Computed values

## germanium-tellurium-sulfur glass (16 at.% Ge, 50 at.% Te and 34 at.% S)
r2SCAN+rVV10 results
remark: a learned potential made the glass; the alloy has partly unmixed
S_vib at T = 300 K: 5.00 k_B per atom
zero-point energy: 29.1 meV atom⁻¹

## Al20.1Si20.1O38.9N20.9 glass
r2SCAN+rVV10 results
remark: a learned potential made the glass
S_vib at T = 300 K: 1.48 k_B per atom
zero-point energy: 100 meV atom⁻¹

## Al-Hf-O glass (cation ratio Al:Hf = 51:49)
r2SCAN+rVV10 results
remark: a learned potential made the glass
S_vib at T = 300 K: 2.02 k_B per atom
zero-point energy: 78.8 meV atom⁻¹

## amorphous Al60Si22Ti18 oxide
r2SCAN+rVV10 results
remark: a learned potential made the glass
S_vib at T = 300 K: 1.71 k_B per atom
zero-point energy: 91.3 meV atom⁻¹

## IGZO glass (In:Ga:Zn = 72:18:10)
r2SCAN+rVV10 results
remark: a learned potential made the glass
S_vib at T = 300 K: 2.67 k_B per atom
zero-point energy: 61.5 meV atom⁻¹

## amorphous As44Ga20Se36
r2SCAN+rVV10 results
remark: a learned potential made the glass
S_vib at T = 300 K: 4.62 k_B per atom
zero-point energy: 28.3 meV atom⁻¹

## Ti-Bi-O glass (cation ratio Ti:Bi = 62:38)
r2SCAN+rVV10 results
remark: a learned potential made the glass
S_vib at T = 300 K: 2.59 k_B per atom
zero-point energy: 65.3 meV atom⁻¹

## germanium-silicon-antimony-sulfur glass (28 at.% Ge, 6 at.% Si, 29 at.% Sb and 37 at.% S)
r2SCAN+rVV10 results
remark: a learned potential made the glass
S_vib at T = 300 K: 4.29 k_B per atom
zero-point energy: 34.4 meV atom⁻¹

## Zn-W-In-O glass (cation ratio Zn:W:In = 68:20:12)
r2SCAN+rVV10 results
remark: a learned potential made the glass
S_vib at T = 300 K: 2.81 k_B per atom
zero-point energy: 63.0 meV atom⁻¹

## La-doped SiO2 glass (22 cation % La)
r2SCAN+rVV10 results
remark: a learned potential made the glass
S_vib at T = 300 K: 1.98 k_B per atom
zero-point energy: 93.8 meV atom⁻¹

## amorphous B46Si40C14 at 2.492 g/cm³
r2SCAN+rVV10 results
remark: a learned potential made the glass
S_vib at T = 300 K: 1.50 k_B per atom
zero-point energy: 94.7 meV atom⁻¹

## B19Si19O52.7N9.3 glass
r2SCAN+rVV10 results
remark: a learned potential made the glass; the cells have voids
S_vib at T = 300 K: 1.58 k_B per atom
zero-point energy: 118 meV atom⁻¹

## amorphous Zn68Ge19In13 oxide
r2SCAN+rVV10 results
remark: a learned potential made the glass
S_vib at T = 300 K: 2.71 k_B per atom
zero-point energy: 62.9 meV atom⁻¹

## amorphous Ga87Sn13 oxide
r2SCAN+rVV10 results
remark: a learned potential made the glass
S_vib at T = 300 K: 2.27 k_B per atom
zero-point energy: 71.3 meV atom⁻¹

## SiN0.695 glass (mass density 2.867 g cm⁻³)
r2SCAN+rVV10 results
remark: a learned potential made the glass
S_vib at T = 300 K: 1.56 k_B per atom
zero-point energy: 94.2 meV atom⁻¹

## Ge-Ta-Zr-Te-O glass (cation ratio Ge:Ta:Zr:Te = 59:31:5:5)
r2SCAN+rVV10 results
remark: a learned potential made the glass
S_vib at T = 300 K: 2.36 k_B per atom
zero-point energy: 75.6 meV atom⁻¹

## boron-carbon-nitrogen glass (57 at.% B, 25 at.% C and 18 at.% N, mass density 1.877 g cm⁻³)
r2SCAN+rVV10 results
remark: a learned potential made the glass
S_vib at T = 300 K: 0.960 k_B per atom
zero-point energy: 135 meV atom⁻¹

## amorphous Al74B26 oxide
r2SCAN+rVV10 results
remark: a learned potential made the glass
S_vib at T = 300 K: 1.49 k_B per atom
zero-point energy: 102 meV atom⁻¹

## germanium-silicon-selenium-sulfur glass (33 at.% Ge, 8 at.% Si, 29 at.% Se and 30 at.% S)
r2SCAN+rVV10 results
remark: a learned potential made the glass
S_vib at T = 300 K: 4.15 k_B per atom
zero-point energy: 36.4 meV atom⁻¹

## amorphous Si66Al34 oxynitride with 40% N
r2SCAN+rVV10 results
remark: a learned potential made the glass
S_vib at T = 300 K: 1.47 k_B per atom
zero-point energy: 103 meV atom⁻¹

## amorphous Al50Mg40Si10 oxide
r2SCAN+rVV10 results
remark: a learned potential made the glass
S_vib at T = 300 K: 1.74 k_B per atom
zero-point energy: 86.7 meV atom⁻¹

## amorphous Ge30S40Se30
r2SCAN+rVV10 results
remark: a learned potential made the glass
S_vib at T = 300 K: 4.13 k_B per atom
zero-point energy: 37.2 meV atom⁻¹

## Si0.435N0.565:H glass (31 at.% H, mass density 2.412 g cm⁻³)
r2SCAN+rVV10 results
remark: a learned potential made the glass
S_vib at T = 300 K: 1.117 k_B per atom
zero-point energy: 159 meV atom⁻¹

## Ge-Si-Ti-Ta-O glass (cation ratio Ge:Si:Ti:Ta = 32:26:22:20)
r2SCAN+rVV10 results
remark: a learned potential made the glass
S_vib at T = 300 K: 2.16 k_B per atom
zero-point energy: 83.2 meV atom⁻¹

## Si23.7Y15.1O43.4N17.7 glass
r2SCAN+rVV10 results
remark: a learned potential made the glass
S_vib at T = 300 K: 1.89 k_B per atom
zero-point energy: 89.9 meV atom⁻¹

## amorphous Si69Mg31 oxide
r2SCAN+rVV10 results
remark: a learned potential made the glass
S_vib at T = 300 K: 1.77 k_B per atom
zero-point energy: 96.9 meV atom⁻¹

## In-Zn-Al-O glass (cation ratio In:Zn:Al = 55:35:10)
r2SCAN+rVV10 results
remark: a learned potential made the glass
S_vib at T = 300 K: 2.67 k_B per atom
zero-point energy: 62.0 meV atom⁻¹

## cobalt-hafnium-gallium glass (75 at.% Co, 19 at.% Hf and 6 at.% Ga)
r2SCAN results
remark: a learned potential made the glass
S_vib at T = 300 K: 3.93 k_B per atom
zero-point energy: 32.5 meV atom⁻¹

## amorphous Si95Ca5 oxynitride with 52% N
r2SCAN+rVV10 results
remark: a learned potential made the glass
S_vib at T = 300 K: 1.40 k_B per atom
zero-point energy: 107 meV atom⁻¹

## Zr25.9Al6.9Sr5.7La2O36.9N22.6 glass
r2SCAN+rVV10 results
remark: a learned potential made the glass
S_vib at T = 300 K: 2.35 k_B per atom
zero-point energy: 68.6 meV atom⁻¹

## arsenic-tellurium glass (29 at.% As and 71 at.% Te)
r2SCAN+rVV10 results
remark: a learned potential made the glass
S_vib at T = 300 K: 5.86 k_B per atom
zero-point energy: 19.1 meV atom⁻¹

## antimony-selenium glass (58 at.% Sb and 42 at.% Se)
r2SCAN+rVV10 results
remark: a learned potential made the glass
S_vib at T = 300 K: 5.57 k_B per atom
zero-point energy: 20.3 meV atom⁻¹